DFT results

1. BaRuIrGe2 (I-4m2, no. 119): PET-OMat-S (machine-learned potential) volume of the unit cell (Z = 2) 216.7 Å³, volume per atom 21.67 Å³
2. CsZnAs (P-6m2, no. 187): DFT-HSE06 volume of the unit cell (3 atoms) 92.92 Å³
3. Sc2OIBr (C2/m): rev-vdW-DF2 cell volume V 468.9 Å³, number of formula units Z 4
4. BaZn3Ga (I4mm, no. 107): DFT-r2SCAN cell volume V 219.1 Å³, number of formula units Z 2
5. CoCu3 (P4/mmm): DFT-PBEsol cell volume (Z = 1) 44.75 Å³
6. lanthanum cobaltite (Imma, no. 74): DFT-PBEsol cell volume V 216.1 Å³, number of atoms in the cell 20
7. K2MgV2O7 (P42/mnm): DFT-r2SCAN volume of the unit cell 794.9 Å³, number of atoms in the cell 48
8. InCl (Cmcm): DFT-HSE06 unit cell volume (Z = 4) 249.2 Å³
9. Cu2CdGeS2Te2 (Fmm2, no. 42): DFT-r2SCAN cell volume V (32 atoms) 766.7 Å³, volume per atom 23.96 Å³
10. Sn3GeO4 (P2/c, no. 13): DFT-PBEsol cell volume (16 atoms) 269.3 Å³, volume per atom 16.83 Å³
11. YMg3BeB27 (Cm, no. 8): DFT-r2SCAN volume of the conventional unit cell 522.9 Å³, number of atoms in the cell 64
12. TiNb5Ge3 (R3, no. 146): DFT-HSE06 unit cell volume (hexagonal axes, 27 atoms) 484.8 Å³